1. Pd5AgAu3In (space group P4/mmm): r²SCAN unit cell volume (Z = 2) 327.4 Å³
2. LaZnSiH (space group P4/nmm): HSE unit cell volume (Z = 2) 135.1 Å³, volume per atom 16.89 Å³
3. Ti<sub>2</sub>Nb<sub>2</sub>C<sub>3</sub> (space group C2/m): r²SCAN unit cell volume 168.7 Å³, number of atoms in the cell 14
4. BeOsSi (space group I4mm): GGA-PBEsol unit cell volume (Z = 2) 67.59 Å³
5. SrInCuS<sub>3</sub> (space group Cmcm): GGA-PBEsol unit cell volume (Z = 4) 484.1 Å³
6. NaGaS<sub>2</sub> (space group I4/mcm): HSE unit cell volume 353.4 Å³, number of atoms in the cell 16
7. Fe<sub>2</sub>Pt<sub>2</sub>PdNi<sub>2</sub> (space group C2/m): PET-OMat-S (machine-learned potential) unit cell volume 179.0 Å³, number of formula units Z 2
8. ordered V<sub>3</sub>Sn<sub>0.75</sub>Si<sub>0.25</sub> (space group Pmmm): r²SCAN unit cell volume 234.9 Å³, number of atoms in the cell 16
9. Bi<sub>2</sub>ScSbTe<sub>6</sub> (space group Pm): LDA unit cell volume 315.8 Å³, number of formula units Z 1
10. K<sub>2</sub>CuSb (space group Cmcm): GGA-PBE unit cell volume (Z = 4) 533.9 Å³
11. NbSn<sub>2</sub> (space group Fddd): r²SCAN unit cell volume (48 atoms) 1081 Å³, volume per atom 22.52 Å³
12. Ta3Mo2WB6 (space group C2): MS0 unit cell volume (Z = 2) 255.6 Å³
13. MnRuRhGe (space group P4/nmm): r²SCAN unit cell volume (8 atoms) 108.2 Å³
14. Tl<sub>5</sub>YBr<sub>8</sub> (space group P1): r²SCAN+rVV10 unit cell volume 452.1 Å³, number of atoms in the cell 14
15. Ta<sub>2</sub>Mo<sub>2</sub>S<sub>7</sub>Se (space group P3m1): HSE06+D3(BJ) unit cell volume 212.8 Å³, number of formula units Z 1, volume per atom 17.73 Å³
16. zinc-blende ZnSe (space group F-43m): PET-MAD-S 1.6 (machine-learned potential) unit cell volume 181.9 Å³, number of formula units Z 4
17. SrPtTl<sub>6</sub> (space group P4/mmm): GGA-PBEsol unit cell volume 228.0 Å³, number of atoms in the cell 8
18. LaBiFe2O6 (space group P4/mmm): GGA-PBEsol unit cell volume 110.3 Å³, number of atoms in the cell 10
19. ordered In<sub>0.4</sub>Al<sub>0.6</sub>P (space group I-4m2): PET-OMAD-S (machine-learned potential) unit cell volume 445.7 Å³, number of atoms in the cell 20
20. Li<sub>9</sub>BN<sub>4</sub> (space group C2/m): HSE unit cell volume 530.9 Å³, number of formula units Z 4, volume per atom 9.480 Å³
21. CaSn<sub>3</sub>Se<sub>4</sub> (space group Pm-3m): GGA-PBEsol unit cell volume 209.8 Å³, number of formula units Z 1
22. ordered Cd<sub>0.75</sub>Zn<sub>0.25</sub>S (space group P-43m): GGA-PBE unit cell volume (8 atoms) 196.4 Å³
23. Zr6Co23 (space group Fm-3m): r²SCAN unit cell volume 1514 Å³, number of formula units Z 4
24. RbBa2Hf2TaO9 (space group Cmcm): r²SCAN unit cell volume 888.6 Å³, number of atoms in the cell 60
25. MnTe<sub>2</sub> (space group P6<sub>3</sub>mc): rev-vdW-DF2 unit cell volume 151.8 Å³, number of atoms in the cell 6
26. zinc-blende AlP (space group F-43m): GFN1-xTB (tight binding) unit cell volume 171.9 Å³, number of formula units Z 4
27. Zr2FeIn (space group P4/mmm): GGA-PBEsol unit cell volume 74.29 Å³, number of formula units Z 1, volume per atom 18.57 Å³
28. IrPtSi<sub>2</sub> (space group Pmc2<sub>1</sub>): GGA-PBEsol unit cell volume (8 atoms) 116.0 Å³, volume per atom 14.50 Å³
29. VNi<sub>6</sub>Cd (space group P4/mmm): r²SCAN unit cell volume 93.02 Å³, number of formula units Z 1, volume per atom 11.63 Å³
30. CoZnOTe (space group P3m1): GGA-PBEsol unit cell volume 68.32 Å³, number of atoms in the cell 4
31. hexagonal ZnTe (space group P6<sub>3</sub>mc): MACE-MPA-0+D3(BJ) (machine-learned potential) unit cell volume (4 atoms) 114.8 Å³
32. Mo<sub>4</sub>Co<sub>3</sub>Pt<sub>3</sub> (space group P3m1): GGA-PBEsol unit cell volume (Z = 1) 139.3 Å³, volume per atom 13.93 Å³